DFT results

r2SCAN+rVV10 gives LaBi5O9 (Cm) a unit-cell volume (30 atoms) of 495.9 Å³.
OFR2 predicts that TaNb₂Au₆ (R3̄m) has a unit cell volume (hexagonal axes) of 456.0 Å³ and a number of atoms in the cell of 27.
r²SCAN predicts that CaY₂HfSe₆ (Cmcm) has a cell volume (40 atoms) of 1168 Å³.
r²SCAN gives NaPtAs (P6₃/mcm) a unit cell volume of 389.2 Å³ and a number of formula units Z of 6.
r²SCAN gives Li₃Y₅W₂B₂₀ (Cmmm) a unit cell volume of 1248 Å³ and a number of atoms in the cell of 120.
r²SCAN gives AuTlTe2 (I-4m2) a unit-cell volume (8 atoms) of 244.9 Å³.
rev-vdW-DF2 predicts that HgSnS (Cmcm) has a cell volume (Z = 4) of 321.1 Å³ and a volume per atom of 26.76 Å³.
r2SCAN+rVV10 gives orthorhombic GeS (Pnma) a conventional cell volume (8 atoms) of 168.6 Å³.
r2SCAN+rVV10 predicts that Ag₂Nb₃O₇F₃ (Cc) has a unit-cell volume of 813.6 Å³ and a number of atoms in the cell of 60.
r2SCAN+rVV10 gives TlSbO₃ (R3m) a unit-cell volume (hexagonal axes) of 877.2 Å³ and a number of formula units Z of 12.
HSE gives Sr₂CdO₃ (Imm2) a volume of the conventional unit cell of 189.3 Å³ and a number of atoms in the cell of 12.
HSE gives ScWB₄ (Pbam) a unit cell volume (Z = 4) of 235.7 Å³ and a volume per atom of 9.820 Å³.
r2SCAN+SOC predicts that Ru₃ZnSi₂ (P4/mmm) has a volume of the conventional unit cell (6 atoms) of 76.15 Å³.
r²SCAN gives Mo2Ir3Zn (P4/mmm) a cell volume (Z = 1) of 86.55 Å³.
r²SCAN predicts that Sc₃NiZn₂ (Cmmm) has a unit-cell volume of 209.4 Å³, a number of atoms in the cell of 12 and a volume per atom of 17.45 Å³.
r²SCAN predicts that MnV₁₁N₆ (Cm) has a cell volume V (36 atoms) of 373.0 Å³.
DFT-LDA gives Mg₂Pt₅AsP (P4mm) a unit cell volume (9 atoms) of 140.7 Å³.
MACE-MPA-0 (machine-learned potential) predicts that BiRuO3 (R3m) has a cell volume V (hexagonal axes) of 202.1 Å³ and a number of formula units Z of 3.
r²SCAN predicts that YCoSi₂ (P2₁/m) has a unit cell volume of 129.0 Å³, a number of atoms in the cell of 8 and a volume per atom of 16.13 Å³.
r²SCAN predicts that lithium indium tungstate (C2/c) has a conventional cell volume (Z = 4) of 553.4 Å³.
r²SCAN predicts that Na₆MgAl₄SnO₁₂ (C2) has a unit cell volume (48 atoms) of 481.0 Å³.
GGA-PBE predicts that Ge₆SnSe₇ (I4/mmm) has a cell volume of 665.8 Å³ and a number of formula units Z of 2.
GGA-PBE predicts that EuPdPb (Pnma) has a unit cell volume (12 atoms) of 304.0 Å³.
r²SCAN gives Sr₂SnTiO₆ (Pmm2) a cell volume V of 127.7 Å³ and a number of atoms in the cell of 10.
r2SCAN+SOC gives Ga₂PN (P4/mmm) a volume of the conventional unit cell of 53.29 Å³ and a number of atoms in the cell of 4.
r²SCAN predicts that VIr2Pt6 (P-31m) has a unit-cell volume of 133.1 Å³, a number of atoms in the cell of 9 and a volume per atom of 14.79 Å³.
GGA-PBE predicts that Th₃Pt₃Sb₄ (I4̄3d) has a unit-cell volume (Z = 4) of 986.0 Å³.
GGA-PBEsol gives Ti3MoC3N (Cm) a cell volume of 156.6 Å³, a number of atoms in the cell of 16 and a volume per atom of 9.785 Å³.
HSE predicts that Cr6C5 (C2/m) has a unit cell volume (Z = 2) of 197.1 Å³.
r²SCAN predicts that ScFe2RuC (P4/mmm) has a unit-cell volume of 62.15 Å³ and a number of formula units Z of 1.
r²SCAN gives Mn2Co3Pt3 (Pmm2) (remark: doubtful: it relaxed to a cell whose proportions differ from the given one's by over 8%) a volume of the conventional unit cell of 108.6 Å³, a number of formula units Z of 1 and a volume per atom of 13.57 Å³.
GGA-PBEsol gives MgHgZnTe3 (Cm) a volume of the conventional unit cell of 381.4 Å³ and a number of formula units Z of 2.